[r²SCAN+D3(BJ)-ATM] tetragonal Ta2Pd3Ru3Si4 in I4/mmm: V/N = 13.8 Å^3/atom
[r²SCAN] orthorhombic Cu2CoI4 in Fmm2, +2.25% biaxial strain in the (001) plane: unit cell dimension a = 8.748 angstrom, b = 8.752 angstrom, c = 11.48 angstrom, mass per unit volume = 5.242 g/cc, mean nearest-neighbor separation = 2.599 angstrom, minimum first-shell distance around Cu = 2.618 angstrom
[r²SCAN] tetragonal WRh3Ga2 in P4/mmm: formation enthalpy = -0.52 eV/atom
[r²SCAN with spin–orbit coupling] CrCoPt2 in P4/mmm: total spin magnetisation (μ₀M_spin) = 0.24 T
[r²SCAN+SOC] rhombohedral LaNi2Ga in R-3m: electronic DOS in a window of about ±0.2 eV centered on the Fermi energy = 0.715 states/eV per atom
[r²SCAN] ZrBeHg in Cmcm: ω_p = 3.34 eV, rms band velocity at the Fermi level = 4.40 ×10⁵ m/s, ρλ = 20.5 ×10⁻¹⁶ Ω m², lowest free-carrier plasma energy = 2.08 eV, maximum plasma frequency = 4.08 eV, ρλ product along the best axis = 14.4 ×10⁻¹⁶ Ω m²
[r²SCAN+rVV10] tetragonal AgCuZnSnTe4 in I-4: bulk modulus B = 50 GPa
[r²SCAN with spin–orbit coupling] cubic SrPtSi in P2_13 (remark: The undoped crystal's own electrons and holes change the coefficient by 10 μV/K or more up to 10²¹ per cm³ at 300 K, up to 10²¹ at 600 K and up to 10²¹ at 900 K, and the second set's often at heavier doping and lower temperature too. Those values hang on the overlap, and on giving electrons and holes the same relaxation time. HSE06 gives these bands no gap): intrinsic carrier concentration at 300 K = 1.2e+21 cm^-3, intrinsic carrier concentration at 600 K = 1.2e+21 cm^-3, intrinsic carrier concentration at 900 K = 1.2e+21 cm^-3
[r²SCAN] chalcopyrite MgSiAs2 in I-42d: percent expansion of the a axis for 1% volume expansion = 0.25, relative change in cell parameter c (%) for a relative volume change of 1% = 0.49
[r²SCAN+rVV10] triclinic Al2Ge5O13 in P-1: V/N = 9.0 Å^3/atom
[r²SCAN] rhombohedral lanthanum aluminum oxide in R-3c: mean linear expansion coefficient α at 100 K = 3.4 ppm/K, mean linear expansion coefficient α at 200 K = 6.3 ppm/K, mean linear expansion coefficient α at 300 K = 8.0 ppm/K, mean linear expansion coefficient α at 400 K = 8.9 ppm/K, mean linear expansion coefficient α at 500 K = 9.4 ppm/K, mean linear expansion coefficient α at 700 K = 9.9 ppm/K [measured: linear thermal expansion coefficient 10 10⁻⁶/K (rhombohedral perovskite, approximate value)]
[r²SCAN] diaspore (aluminum oxide hydroxide) in Pnma: high-frequency relative permittivity = 2.92, lowest optical phonon frequency at Γ = 159 cm^-1, wavenumber of the highest vibrational mode at the Brillouin zone center with TO–LO splitting = 3281 cm^-1, average frequency ω_avg of the polar lattice vibrations = 459 cm^-1
[r²SCAN+rVV10] SiN:H glass (54 at.% Si, 25 at.% N and 21 at.% H, mass density 2.555 g cm⁻³) (remark: a learned potential made the glass): pressure = 4.8 GPa
[GGA-PBEsol] Ga3AlAsSb3 in Pmm2, +2.4% biaxial strain in the (100) plane: strain energy = 9.896 meV/atom, average of the two in-plane principal stresses (tension taken as positive) = 2.363 GPa
[r²SCAN] hexagonal Sc6RhAl2 in P-62m: absorption cross section per unit volume of a small sphere in water from 400 to 700 nm = 20 μm²/μm³, absorption cross section per unit volume of a small sphere in water from 700 to 1350 nm = 6.5 μm²/μm³
[r²SCAN with HSE06 band edges] GaN(000-1) with a Ni3Ge overlayer (remark: this method failed its lab check): n-type barrier height = 1.59 eV, p-type barrier height = 1.56 eV